{"compound": "K4PbO4", "space_group": "P-1", "system": "NM calculation", "method": "GGA-PBE", "ρ [g/cm³]": 3.61, "cohesion energy [eV atom⁻¹]": 3.37}